{"formula": "Bi2Fe2O5(OH)2", "sg": "Cc, no. 9", "xc": "r²SCANh", "cell volume V (52 atoms) [Å³]": 633.9}
{"formula": "LiTiSi2O6", "sg": "C2/c, no. 15", "xc": "r²SCAN+D3(BJ)", "cell volume V (Z = 4) [Å³]": 415.2}
{"formula": "Zr3SiO8", "sg": "I-42m, no. 121", "xc": "SevenNet-0 (machine-learned potential)", "cell volume V [Å³]": 265.8, "number of atoms in the cell": 24, "volume per atom [Å³]": 11.07}
{"formula": "CoGa2O4 (cobalt gallate)", "sg": "P4_122, no. 91", "xc": "DFT-r2SCAN", "cell volume V (Z = 4) [Å³]": 285.9}
{"formula": "PdNi3Si8", "sg": "P4/mmm", "xc": "DFT-PBE", "cell volume V [Å³]": 170.2, "number of formula units Z": 1}
{"formula": "PbCdGeTe4", "sg": "I-4", "xc": "DFT-PBEsol", "cell volume V (Z = 2) [Å³]": 501.8}
{"formula": "ScFeB2", "sg": "Pnma", "xc": "DFT-r2SCAN", "cell volume V [Å³]": 162.9, "number of atoms in the cell": 16, "volume per atom [Å³]": 10.18}
{"formula": "Mo2Ru3Al2Rh", "sg": "Amm2, no. 38", "xc": "DFT-PBEsol", "cell volume V [Å³]": 224.6, "number of atoms in the cell": 16, "volume per atom [Å³]": 14.04}
{"formula": "Mo8CuAg", "sg": "P-1, no. 2", "xc": "DFT-r2SCAN", "cell volume V [Å³]": 154.9, "number of atoms in the cell": 10, "volume per atom [Å³]": 15.49}
{"formula": "2H-TaS2", "sg": "P63/mmc", "xc": "PBE+D3(BJ)", "cell volume V (6 atoms) [Å³]": 110.5}
{"formula": "Ti2NbC2Si", "sg": "P63mc", "xc": "DFT-PBEsol", "cell volume V [Å³]": 144.2, "number of atoms in the cell": 12, "volume per atom [Å³]": 12.02}
{"formula": "NiFe", "sg": "P-6m2, no. 187", "xc": "EAM (force field)", "cell volume V (Z = 1) [Å³]": 21.26, "volume per atom [Å³]": 10.63}
{"formula": "KRb3Sr4Bi4", "sg": "I4mm, no. 107", "xc": "DFT-HSE06", "cell volume V [Å³]": 1147, "number of formula units Z": 2, "volume per atom [Å³]": 47.77}
{"formula": "Tc2RuC", "sg": "P63/mmc", "xc": "DFT-r2SCAN", "cell volume V (Z = 2) [Å³]": 95.36}
{"formula": "Rb2CO3 (dirubidium carbonate)", "sg": "C2/c, no. 15", "xc": "DFT-PBE", "cell volume V [Å³]": 457.0, "number of formula units Z": 4, "volume per atom [Å³]": 19.04}
{"formula": "HgZn2SeTe2", "sg": "P3m1, no. 156", "xc": "DFT-PBEsol", "cell volume V (Z = 1) [Å³]": 169.4}
{"formula": "La2PtAgZn4", "sg": "Amm2, no. 38", "xc": "DFT-r2SCAN", "cell volume V (16 atoms) [Å³]": 322.9}
{"formula": "AlOCl", "sg": "Pmmn", "xc": "r²SCAN+rVV10", "cell volume V [Å³]": 88.32, "number of formula units Z": 2, "volume per atom [Å³]": 14.72}
{"formula": "wurtzite AlN", "sg": "P63mc", "xc": "DFT (LDA)", "cell volume V (4 atoms) [Å³]": 40.84}
{"formula": "Al2Mo4W", "sg": "R3m, no. 160", "xc": "PET-OMat-S (machine-learned potential)", "cell volume V (hexagonal axes, Z = 3) [Å³]": 328.9}
{"formula": "Cs4Sn3PbSb4", "sg": "P3m1, no. 156", "xc": "PET-MAD-S 1.6 (machine-learned potential)", "cell volume V [Å³]": 505.2, "number of atoms in the cell": 12}
{"formula": "Rh2Co4Ni", "sg": "Imm2", "xc": "DFT-PBE", "cell volume V (14 atoms) [Å³]": 167.7}
{"formula": "Cs2K2CdAsP", "sg": "R3m, no. 160", "xc": "mBEEF", "cell volume V (hexagonal axes, 21 atoms) [Å³]": 907.1}
{"formula": "TbNi9Ge2", "sg": "I4_1/amd, no. 141", "xc": "DFT-PBE", "cell volume V [Å³]": 610.1, "number of formula units Z": 4}
{"formula": "Na2PbO2 (sodium plumbite)", "sg": "P2_12_12_1, no. 19", "xc": "SevenNet-l3i5+D3(BJ) (machine-learned potential)", "cell volume V [Å³]": 329.5, "number of formula units Z": 4}
{"formula": "PdAuPb8", "sg": "C222, no. 21", "xc": "EAM (force field)", "cell volume V (20 atoms) [Å³]": 587.4}
{"formula": "CuAu-type InGaP2", "xc": "PBEsol+D3", "cell volume V [Å³]": 89.89, "number of formula units Z": 1}
{"formula": "cubic argentous oxide", "sg": "Pn-3m, no. 224", "xc": "RPBE", "cell volume V (6 atoms) [Å³]": 117.4}
{"formula": "La2SiO2", "sg": "I4/mmm, no. 139", "xc": "DFT-HSE06", "cell volume V [Å³]": 222.6, "number of atoms in the cell": 10, "volume per atom [Å³]": 22.26}
{"formula": "KBrO3", "sg": "R3m", "xc": "PET-OMat-S (machine-learned potential)", "cell volume V (hexagonal axes, 15 atoms) [Å³]": 284.0}
{"formula": "Mn2CuGe", "sg": "P4/mmm, no. 123", "xc": "DFT-r2SCAN", "cell volume V [Å³]": 55.44, "number of formula units Z": 1}
{"formula": "Sr2LuTa3O11", "sg": "P2_1/m, no. 11", "xc": "DFT-HSE06", "cell volume V (34 atoms) [Å³]": 430.4}